DFT results

Cs₅FeO₄ (space group No. 14) was studied in r²SCAN+U+rVV10, where its single-crystal elastic constant C46 equals 0.7 GPa.
The 193Ir Mössbauer spectrum of ScHfIr4Si2 (space group Amm2) was studied in DFT-r2SCAN, where its average isomer shift relative to Ir metal equals 0.30 mm/s.
Within DFT-r2SCAN, α-Fe₆Ga₅ is found to have a saturation magnetisation μ_0M_s of 1.20 T and an electron spin polarisation at εF of -42 %.
Within DFT-HSE06, Ce₂N₂S (space group No. 164) (at the lattice parameters of Ce₂N₂Se) is found to have a lowest q = 0 optical phonon frequency ν_opt (minus sign if imaginary) of 107.1 1/cm.